Simulation summary

MoCo (space group Pm-3m) by GGA-PBEsol (remark: not the ground state) => unit cell volume 25.97 Å³, number of atoms in the cell 2
CaGdPt2B2 (space group Pmc2_1, No. 26) by PBE+U => volume of the conventional unit cell 208.2 Å³, number of atoms in the cell 12
ordered GaSb0.25As0.75 (space group P6_3mc, No. 186) by GFN1-xTB (tight binding) => unit cell volume 404.7 Å³, number of atoms in the cell 16, volume per atom 25.29 Å³
CuAlS2 (space group R3m, No. 160) by LDA => unit-cell volume (hexagonal axes) 191.8 Å³, number of formula units Z 3, volume per atom 15.98 Å³
NbGe2 (space group P6222) by PET-MAD-S 1.6 (machine-learned potential) => volume of the unit cell (9 atoms) 145.2 Å³
Li9NO3 (space group Pm-3m, No. 221) by MACE-MPA-0+D3(BJ) (machine-learned potential) => volume of the conventional unit cell (13 atoms) 104.0 Å³
wurtzite CdTe by SCAN => unit cell volume (4 atoms) 138.0 Å³, volume per atom 34.49 Å³
PtZn2 (space group Immm, No. 71) by r²SCAN => cell volume V (6 atoms) 84.54 Å³, volume per atom 14.09 Å³
C20H10O2 (space group C2/c, No. 15) by r²SCAN+rVV10 => unit-cell volume (128 atoms) 1216 Å³
MnRhO3 (space group Cc, No. 9) by r²SCAN+U => unit cell volume (20 atoms) 208.8 Å³
Cd2Hg2SeSTe2 (space group Pmm2, No. 25) by PET-MAD-S 1.6 (machine-learned potential) => unit-cell volume 250.4 Å³, number of atoms in the cell 8
Li2SrTa2Se7 (space group I4/mmm, No. 139) by GGA-PBEsol => volume of the conventional unit cell (24 atoms) 538.2 Å³, volume per atom 22.43 Å³
VMoC2 (space group R-3m, No. 166) by GGA-PBE => volume of the conventional unit cell (hexagonal axes, Z = 3) 116.4 Å³
LiGaSe2 (space group Pna21) by r²SCAN+rVV10 => cell volume V (Z = 4) 369.0 Å³
ZrPtGe (space group F-43m, No. 216) by PET-MAD-S 1.6 (machine-learned potential) => unit cell volume (Z = 4) 235.3 Å³
diamond-cubic Ge (space group Fd-3m) by GFN1-xTB (tight binding) => cell volume 195.1 Å³, number of atoms in the cell 8